r2SCAN run on KLu2CuS4 (Cmcm, #63) finished: cell volume = 692.8 Å³, number of formula units Z = 4
r2SCAN run on Pb3MgSe2Te2 (R3m, #160) finished: cell volume (hexagonal axes) = 717.7 Å³, number of atoms in the cell = 24
PBEsol run on MgGeN2 (R3m) finished: cell volume (hexagonal axes) = 143.6 Å³, number of formula units Z = 3, volume per atom = 11.97 Å³
r²SCAN+U run on YFe2CmO6 (Pmc21, #26) finished: cell volume = 231.4 Å³, number of atoms in the cell = 20, volume per atom = 11.57 Å³